DFT results

[r2SCAN+U+rVV10] Cl6HfV (P-31c) (remark: the magnetic order is undecided): net spin moment = 0.00 Bohr magnetons per atom
[r²SCAN] Cu2FeMnTe4 (P-42m) (remark: not the ground state): net spin moment = 0.89 Bohr magnetons per atom
[r²SCAN] CoPd2Pt (P4/mmm): net spin moment = 0.74 Bohr magnetons per atom
[GGA-PBEsol] Ge2Mn2Yb (I4/mmm), ε_biax = -0.8% in the (001) plane (remark: not the ground state; 4f moments left out): net spin moment = 0.78 Bohr magnetons per atom
[r²SCAN] InN3Y3 (P4/mmm): net spin moment = 0.00 Bohr magnetons per atom
[r2SCAN+U] Co2O3Rb2 (Pnma): net spin moment = 0.00 Bohr magnetons per atom
[r2SCAN+U+rVV10] MnO6SnV (P21) (remark: the magnetic order is undecided): net spin moment = 0.11 Bohr magnetons per atom
[r2SCAN+U] α-Ni2O7P2 (P21/c): net spin moment = 0.09 Bohr magnetons per atom
[r²SCAN] Pa2Se7U2 (Imm2): net spin moment = 0.00 Bohr magnetons per atom
[GGA-PBEsol] Cs4CdFeF8 (Cmmm): net spin moment = 0.29 Bohr magnetons per atom
[HSE] GaMn2Nb (Fm-3m), AFM, alternating (001) planes: net spin moment = 0.43 Bohr magnetons per atom
[r²SCAN] Ca2Ge4Ir3Ni (P-4m2): net spin moment = 0.05 Bohr magnetons per atom
[r2SCAN+U] CrNa4O5 (I4): net spin moment = 0.00 Bohr magnetons per atom
[r²SCAN] Ni5InAs (P4/mmm): net spin moment = 0.00 Bohr magnetons per atom
[r²SCAN] C3In2Zr5 (R-3m): net spin moment = 0.00 Bohr magnetons per atom
[r²SCAN] Y4N3S (R-3m): net spin moment = 0.00 Bohr magnetons per atom
[mBEEF] CdRhCo2C (P4/mmm): net spin moment = 0.47 Bohr magnetons per atom
[r2SCAN+rVV10] KLi2Na3Sb2 (R-3m): net spin moment = 0.00 Bohr magnetons per atom
[r2SCAN+rVV10] Cs4H6Os (Im-3m): net spin moment = 0.04 Bohr magnetons per atom
[r2SCAN+rVV10] EuLu2Se4 (Pnma): net spin moment = 0.00 Bohr magnetons per atom
[r2SCAN+rVV10] Cl5F3GeNb (P-1): net spin moment = 0.00 Bohr magnetons per atom
[r2SCAN+rVV10] Y3Pt5Bi5 (R3m): net spin moment = 0.00 Bohr magnetons per atom
[r²SCAN] tetragonal Ru2Si3: net spin moment = 0.00 Bohr magnetons per atom
[r²SCAN] Al2N10 (R-3m): net spin moment = 0.00 Bohr magnetons per atom